## Al4 Mo2 Nb1 Ti3 (P1)
PBEsol results
volume of the conventional unit cell (10 atoms): 157.4 Å³

## magnesium hafnate (R-3)
HSE06 results
volume of the conventional unit cell (hexagonal axes): 344.7 Å³
number of atoms in the cell: 30

## BaCaY4O8 (F-43m)
BEEF-vdW results
volume of the conventional unit cell (56 atoms): 962.2 Å³
volume per atom: 17.18 Å³

## body-centered cubic tungsten
r2SCAN+D3(BJ)-ATM+SOC results
volume of the conventional unit cell: 31.67 Å³
number of atoms in the cell: 2
volume per atom: 15.84 Å³

## Si2 Sn3 Y2 (C2/m)
HSE06 results
volume of the conventional unit cell: 327.4 Å³
number of formula units Z: 2

## Ca2 N2 Ni1 (I4/mmm)
PBEsol results
remark: doubtful: it relaxed to a cell whose proportions differ from the given one's by over 8%
volume of the conventional unit cell: 148.7 Å³
number of atoms in the cell: 10
volume per atom: 14.87 Å³

## Al1 Mg2 Zn1 (P63/mmc)
LDA results
volume of the conventional unit cell: 144.7 Å³
number of atoms in the cell: 8

## Nb2 V1 (Cmmm)
MS1 results
volume of the conventional unit cell: 196.5 Å³
number of formula units Z: 4
volume per atom: 16.38 Å³

## As1 Ba6 N2 P1 (Fm-3m)
WC results
volume of the conventional unit cell: 1226 Å³
number of atoms in the cell: 40

## Co1 Cu1 Ga2 (I-4m2)
r²SCAN results
volume of the conventional unit cell (Z = 2): 98.77 Å³

## Ca2 Pd3 Rh1 Sb4 (P-4m2)
r²SCAN results
volume of the conventional unit cell (Z = 1): 223.7 Å³
volume per atom: 22.37 Å³

## Cu5 Sc1 Zn7 (Imm2)
r²SCAN results
volume of the conventional unit cell (Z = 2): 354.9 Å³

## ordered BaS0.5Te0.5 (P4/mmm)
r²SCAN results
volume of the conventional unit cell (4 atoms): 155.7 Å³
volume per atom: 38.94 Å³

## K4Na2AsBi (P-6m2)
PBEsol results
volume of the conventional unit cell: 282.4 Å³
number of formula units Z: 1

## Ge2 Mn2 Ti1 Zr1 (P-62m)
r²SCAN results
volume of the conventional unit cell (18 atoms): 292.1 Å³

## Pd1 Pt2 S3 (P42/mmc)
HSEsol results
volume of the conventional unit cell: 218.6 Å³
number of atoms in the cell: 12
volume per atom: 18.22 Å³

## Y2AgO4 (I4/mmm)
r²SCAN results
volume of the conventional unit cell (14 atoms): 185.9 Å³

## Sr16SnV7O32 (C2/m)
HSEsol results
volume of the conventional unit cell (Z = 2): 1456 Å³

## Al1 Mn1 Nb6 (Pm-3)
HISS results
volume of the conventional unit cell: 132.2 Å³
number of atoms in the cell: 8
volume per atom: 16.53 Å³

## Ti3C2Si MAX phase
LDA results
volume of the conventional unit cell (12 atoms): 137.6 Å³

## oP10-iron tetraboride
PBEsol results
volume of the conventional unit cell (10 atoms): 70.68 Å³

## AlGa2As3 (I-4m2)
PBE+D3(BJ) results
volume of the conventional unit cell: 276.6 Å³
number of formula units Z: 2

## ordered Na0.5Li0.5Se (P3m1)
r²SCAN results
volume of the conventional unit cell: 180.6 Å³
number of atoms in the cell: 8

## sulvanite-type copper niobium selenide
r2SCAN+rVV10 results
volume of the conventional unit cell: 176.7 Å³
number of atoms in the cell: 8
volume per atom: 22.09 Å³